First-principles data

At the DFT-r2SCAN level, Y2CuGe (Amm2) shows a lowest optical phonon frequency at Γ (imaginary shown as negative) of 113.2 cm-1.

According to DFT-r2SCAN, Sc5Hf3N8 (R-3m) has an interband ε2 at 0.5 eV of 4.7, an interband ε2 at 0.75 eV of 1.0, an interband ε2 at 1 eV of 0.44, an interband ε2 at 1.25 eV of 0.25, an interband ε2 at 1.5 eV of 0.19 and an interband ε2 at 2 eV of 0.10.

According to r2SCAN with spin–orbit coupling, Ti₂MoCo (No. 123) has an orbital magnetic moment of titanium with spins along c of -0.007 μB, an orbital magnetic moment of cobalt with spins along c of 0.047 μB and a m_orb(Co) for M ∥ a of 0.045 μB.

According to DFT-r2SCAN, V6RhAs (Pm-3) has a V 3d contribution to N(EF) in states per eV per V atom of 1.38, a Rh 4d contribution to N(EF) in states per eV per Rh atom of 0.58, an As 4s contribution to N(EF) in states per eV per As atom of 0.027 and an As 4p contribution to N(EF) in states per eV per As atom of 0.19.

According to r2SCAN+U, V(O) (q = 0) in spinel zinc iron oxide (No. 227) (O-rich growth conditions) has a Δμ_tot of 2 μB.

At the DFT-r2SCAN level, MgAu₈In₂ (No. 71) shows a C_abs/V of a small sphere in water (400–700 nm) of 22 μm²/μm³ and a C_abs/V of a small sphere in water (700–1350 nm) of 1.9 μm²/μm³.

At the LDA (VWN) level, Co₂TiAl (No. 123) shows a magnetic moment per atom of 0.0 μ_B/atom. In experiments on Co2TiAl (L2_1, Fm-3m), the saturation moment per atom is 0.175 μB.

According to r2SCAN+rVV10, Mg₃ZnSe₄ (No. 215) has a shear modulus μ of 19 GPa and a modulus of elasticity in tension of 52 GPa.

According to PBEsol+DMFT at 600 K with a fixed double counting, paramagnetic, NiPd (No. 123) has a paramagnetic DMFT band gap of 0.0 eV, an effective mass enhancement from dynamical mean-field theory of 2.10, a DMFT-calculated electronic heat capacity coefficient per f.u. of 27.8 mJ/(mol K²), a largest instantaneous local magnetic moment along one axis from DMFT of 1.07 μB and a DMFT long-time local moment along one axis in the paramagnetic state, maximum over sites of 0.50 μB.

At the HSE06 with spin–orbit coupling level, InAlSb2 (I-42d) shows a thermopower of the undoped material at 600 K assuming DOS-proportional scattering of -904 μV/K and a thermopower of the undoped material at 900 K assuming DOS-proportional scattering of -544 μV/K.

According to DFT-r2SCAN, ZnGaAl (No. 107) has a density of electronic states at εF of 0.33 per eV per atom.

According to DFT-r2SCAN, Mo5CoRh6 (Immm) has a Mo 4d contribution to N(EF) in states per eV per Mo atom of 0.72, a Co 3d contribution to N(EF) in states per eV per Co atom of 0.80 and a Rh 4d contribution to N(EF) in states per eV per Rh atom of 0.41.

According to DFT-r2SCAN, Li₅BiSi₂O₈ (No. 5) has an electron density-of-states effective mass of 2.4 m_e, a conduction band effective density of states Nc at 300 K of 9.2e+19 per cm³, an energy offset of the second conduction band from the first of 1.01 eV, an effective mass of a hole (m*h) of 2.7 m_e, a mdh* of 5.0 m_e and a valence band effective density of states Nv at 300 K of 2.8e+20 per cm³.

At the DFT-r2SCAN level, TiRhSn (Cm) (at 300 K) shows a frequency at 50% cumulative lattice thermal conductivity of 59 cm-1 and a frequency at 90% cumulative lattice thermal conductivity of 127 cm-1.

At the DFT-r2SCAN level, a (0001)-oriented surface of NiCu (No. 166) (Cu-terminated, with Ni beneath) shows a local moment on the nickel atoms nearest the surface of 0.72 μB.

At the DFT-r2SCAN level, Au₈Zn₂Ga (No. 12) shows a Fermi-level density of states g(EF) in the presence of SOC of 0.26 per eV per atom.

According to DFT-r2SCAN, Rb4LiAg3F12 (Im-3m) has a ΔEf of -2.2 eV per atom.

At the DFT (LDA) level, the (100) surface of La3Fe2B2N3 (I4/mmm) (3.6 Å film) shows a D(E) averaged from about 0.2 eV below to about 0.2 eV above EF of 0.678 states/eV per atom, a degree of spin polarisation around EF of -1.94 % and a max. atomic spin moment ms of 2.689 μB.

According to DFT-r2SCAN, Fe₅Co₂Sn (No. 166) has a density ρ of 8.60 g/cm³, a formation energy ΔEcp relative to the most competing phases of 110 meV per atom, a cohesive energy Ec of 4.51 eV per atom and a density of states at the Fermi level of 0.46 per eV per atom.

At the DFT-r2SCAN level, ZrZn11 (I41/amd) shows a density of electronic states at εF of 0.23 per eV per atom.

At the DFT-r2SCAN level, Nd₃Pt₇Sb₄ (No. 12) shows a ΔEf of -1.0 eV per atom.

At the DFT-r2SCAN level, Gd₃Cu₃Sb₄ (No. 220) (temperature: 600 K) shows a median mean free path Λ of thermal energy carriers of 19 nm, a thermal-conductivity-weighted median phonon group velocity of 2.2 km/s and a thermal-conductivity-weighted median phonon lifetime of 6.9 ps.

According to r2SCAN+rVV10 shifted to the HSE06 gap, Rb₃BrCl₂ (No. 71) has a refractive index n (λ → ∞) of 1.57, an optical dielectric constant of 2.45, an index of refraction n for 589 nm light of 1.58, a Δn (long-wavelength limit) of 0.001, a birefringence (λ = 589 nm) of 0.001 and an Abbe number of 45.

At the DFT-r2SCAN level, RuGe₂ (No. 12) shows an EFG Vzz (Ru) of 8.20 ×10²¹ V/m², an EFG asymmetry parameter η at the Ru site of 0.77, a magnitude of CQ(Ru) of 91.2 MHz and a highest Ru NQR frequency of 25.1 MHz.

At the DFT-r2SCAN level, Al₇BN₈ (No. 8) shows a max. EO coefficient rij of 2.32 pm/V, a maximum electro-optic figure of merit n³r of 21.6 pm/V and a largest electro-optic n³r normalised to the permittivity along the field of 2.26 pm/V.

According to DFT-r2SCAN, Ba12Cl5F19 (P-62m) has a shear modulus μ of 21.9 GPa, a modulus of elasticity in tension of 58.2 GPa, a Poisson's coefficient ν of 0.33, a density ρ of 4.96 g/cm³, a bulk modulus under hydrostatic loading of 55.5 GPa and an A^U of 0.03.

According to DFT-r2SCAN, La₂Rh₃PtSi₄ (No. 115) has a La 5d contribution to N(EF) in states per eV per La atom of 0.67, a La 4f contribution to N(EF) in states per eV per La atom of 0.071, a Rh 4d contribution to N(EF) in states per eV per Rh atom of 0.51, a Pt 5d contribution to N(EF) in states per eV per Pt atom of 0.32 and a Si 3p contribution to N(EF) in states per eV per Si atom of 0.40.

According to DFT-r2SCAN, Y₂MnC₂ (No. 62) has an EFG Vzz (Mn) of -5.01 ×10²¹ V/m², an EFG asymmetry parameter η at the Mn site of 0.05, a magnitude of CQ(Mn) of 40.0 MHz and a highest Mn NQR frequency of 12.0 MHz.

According to DFT-r2SCAN, a disordered solid solution of Ca₁.₂₅Y₀.₇₅Ru₂O₇ (No. 227) has an atomic volume of 12 Å3/atom.

At the DFT-HSE06 level, Sc₂GaAlN₄ (No. 123) shows a calculated lowest direct bandgap of 1.943 eV.

At the r2SCAN+rVV10 level, MoSe3 (C2) shows a density ρ of 5.80 g/cm³, a formation energy ΔEcp relative to the most competing phases of 26 meV per atom and a cohesive energy Ec of 4.07 eV per atom.

According to Boltzmann equation in r2SCAN+U, MgMnVF₆ (No. 102) (temperature: 300) has an average frequency-normalised phonon broadening at 300 K from r2SCAN+U Boltzmann transport calculations of 1.85 % and a κC/(κP + κC) at T = 300 K (r2SCAN+U phonon BTE) of 7.82 %.